{"compound": "Sn2P2Se6", "space_group": "P2_1/c", "method": "vdW-DF2", "remark": "it relaxed far from the starting structure", "volume of the conventional unit cell (Z = 2) [Å³]": 597.6}
{"compound": "AlCuAg2Sc4", "space_group": "R-3m", "method": "r²SCAN+SOC", "volume of the conventional unit cell (hexagonal axes) [Å³]": 459.4, "number of atoms in the cell": 24}